Simulation summary

compound & symmetry & functional & volume [Å³ per atom] \\
\hline
MnGaICl$_{4}$ & C2/m, #12 & r2SCAN+U+rVV10 & 30.3 \\
PbSnSSe & C2/m, #12 & vdW-DF2 & 30.3 \\
Mg$_{4}$MnPt$_{15}$ & P4/mmm, #123 & r2SCAN meta-GGA & 15.1 \\
Ac2ScCrO6 & P21/c & r2SCAN+U & 13.1 \\